{"compound": "Sc3In2Al", "space_group": "P4/mmm", "method": "vdW-DF-cx", "volume of the unit cell [Å³]": 124.6, "number of atoms in the cell": 6}
{"compound": "tetragonal BiSn4Te3", "space_group": "I4/mmm, tetragonal", "method": "r2SCAN+rVV10", "unit cell volume [Å³]": 501.4, "number of atoms in the cell": 16, "volume per atom [Å³]": 31.34}